Computed values

Task: estimate the r2SCAN+U result for NiCO3 (nickel carbonate) (Pnma).
Answer: magnetic moment 0.00 μB/formula unit

Task: estimate the r2SCAN+rVV10 result for KBr3 (potassium tribromide) (Pa-3).
Answer: magnetic moment 0.00 μB/formula unit

Task: estimate the DFT (r2SCAN) result for Cu6P (P4/mmm).
Answer: magnetic moment 0.00 μB/formula unit

Q: What does r2SCAN+U+rVV10 give for Li3CoO4 (P2/c)?
A: The magnetic moment is 0.00 μB/formula unit.

Task: estimate the DFT (r2SCAN) result for Li2CdSn (Fm-3m).
Answer: magnetic moment 0.00 μB/formula unit

Q: What does DFT (r2SCAN) give for NaLa3Tl4 (Im-3m)?
A: The magnetic moment is 0.86 μB/formula unit.

Task: estimate the BLYP result for MoBr3 (molybdenum tribromide) (Pmmn) (remark: it relaxed far from the starting structure; in its own antiferromagnetic order).
Answer: magnetic moment 0.00 μB/formula unit

Task: estimate the r2SCAN+rVV10 result for Mg7Zn8AlOF31 (Cmm2).
Answer: magnetic moment 0.00 μB/formula unit

Q: What does SCAN+rVV10 give for TiTe3 (titanium tritelluride) (P4/mmm) (remark: another spin order may be lower)?
A: The magnetic moment is 2.02 μB/formula unit.

Q: What does r2SCAN+D4 give for LiH2PO4 (lithium dihydrogen phosphate) (P1)?
A: The magnetic moment is 0.00 μB/formula unit.

Task: estimate the DFT (r2SCAN) result for KHg2Tl (P63/mmc).
Answer: magnetic moment 0.00 μB/formula unit

Task: estimate the DFT (PBE) result for ZrTiB4 (P6/mmm).
Answer: magnetic moment 0.00 μB/formula unit

Task: estimate the hybrid DFT (HSE06) result for RaSi4O9 (P321).
Answer: magnetic moment 0.00 μB/formula unit

Task: estimate the DFT (r2SCAN) result for MgTi3O (Cmcm) (remark: the magnetic order is undecided).
Answer: magnetic moment 0.00 μB/formula unit

Q: What does DFT (PBE) give for KSbSe2 (P2/c)?
A: The magnetic moment is 0.00 μB/formula unit.

Task: estimate the AM05 result for USi3 (Pm-3m).
Answer: magnetic moment 0.00 μB/formula unit

Task: estimate the DFT (r2SCAN) result for Ru3Sn7 (Im-3m).
Answer: magnetic moment 0.00 μB/formula unit

Task: estimate the DFT (LDA) result for Fe3Al (Fm-3m).
Answer: magnetic moment 5.74 μB/formula unit

Q: What does DFT (LDA) give for RuIrCo4 (C2/m) (remark: another spin order may be lower)?
A: The magnetic moment is 7.11 μB/formula unit.

Task: estimate the vdW-DF-cx result for RuBi2FeO6 (C2/m) (remark: another spin order may be lower).
Answer: magnetic moment 4.41 μB/formula unit

Q: What does PBE+U give for Eu4PdZn12 (Im-3m) (remark: another spin order may be lower)?
A: The magnetic moment is 29.53 μB/formula unit.

Task: estimate the DFT (PBE) result for MnC2O5 (Fdd2).
Answer: magnetic moment 0.00 μB/formula unit

Q: What does WC give for CsNdS2 (P63/mmc) (remark: other calculations of this phase find no net moment)?
A: The magnetic moment is 3.0 μB/formula unit.

Q: What does PBEsol+SOC give for MnNb2O6 (manganese niobate) (P42/mnm) (remark: other calculations of this phase find no net moment)?
A: The magnetic moment is 5.00 μB/formula unit.